{"compound": "Ir2ZrSc", "space_group": "C2/m, No. 12", "method": "PET-MAD-S 1.6 (machine-learned potential)", "volume of the unit cell [Å³]": 138.7, "number of atoms in the cell": 8, "volume per atom [Å³]": 17.34}
{"compound": "ordered Ba0.5Sr0.5O", "space_group": "Pmma, No. 51", "method": "DFT (r2SCAN)", "volume of the unit cell (8 atoms) [Å³]": 151.0}
{"compound": "tetragonal ZrSrO3", "method": "DFT-PBEsol", "volume of the unit cell (Z = 4) [Å³]": 273.9}
{"compound": "HgAg2GeSe2S2", "space_group": "C2, No. 5", "method": "hybrid DFT (HSE06)", "volume of the unit cell [Å³]": 398.9, "number of formula units Z": 2}
{"compound": "GaB3As4", "space_group": "I-42m, No. 121", "method": "r²SCAN+rVV10", "volume of the unit cell (16 atoms) [Å³]": 249.3, "volume per atom [Å³]": 15.58}
{"compound": "AlTi3", "space_group": "P63/mmc, No. 194", "method": "DFT-PBEsol", "volume of the unit cell (Z = 2) [Å³]": 129.0}
{"compound": "Ti4Be4N7", "space_group": "P-3m1, No. 164", "method": "DFT (r2SCAN)", "volume of the unit cell [Å³]": 126.6, "number of formula units Z": 1, "volume per atom [Å³]": 8.440}
{"compound": "Ru2MgGe2", "space_group": "I4/mmm, No. 139", "method": "LAK", "volume of the unit cell [Å³]": 176.1, "number of atoms in the cell": 10, "volume per atom [Å³]": 17.61}
{"compound": "Pa2SrO6", "space_group": "Cmmm, No. 65", "method": "DFT (r2SCAN)", "volume of the unit cell [Å³]": 487.1, "number of atoms in the cell": 36, "volume per atom [Å³]": 13.53}
{"compound": "Mo3Tb2Si4", "space_group": "P21/c, No. 14", "method": "PET-OMat-S (machine-learned potential)", "volume of the unit cell (18 atoms) [Å³]": 305.0}
{"compound": "MgPt6Cu", "space_group": "Fm-3m", "method": "DFT (LDA)", "volume of the unit cell [Å³]": 459.0, "number of atoms in the cell": 32, "volume per atom [Å³]": 14.34}
{"compound": "Al3P2As", "space_group": "P3m1, No. 156", "method": "DFT-PBEsol", "volume of the unit cell (Z = 1) [Å³]": 127.5, "volume per atom [Å³]": 21.25}
{"compound": "Ta5Nb", "space_group": "Cmmm, No. 65", "method": "DFT-PBEsol", "volume of the unit cell [Å³]": 211.8, "number of atoms in the cell": 12}
{"compound": "Al3Ga2Ti", "space_group": "P-4m2, No. 115", "method": "TM", "volume of the unit cell (Z = 1) [Å³]": 97.31}
{"compound": "Nb2NaKO4", "space_group": "R-3m, No. 166", "method": "r²SCAN+rVV10", "volume of the unit cell (hexagonal axes) [Å³]": 280.6, "number of atoms in the cell": 24, "volume per atom [Å³]": 11.69}
{"compound": "ordered Ta1.5Nb0.5S5", "space_group": "Pmm2, No. 25", "method": "MACE-MPA-0 (machine-learned potential)", "volume of the unit cell [Å³]": 348.4, "number of atoms in the cell": 14}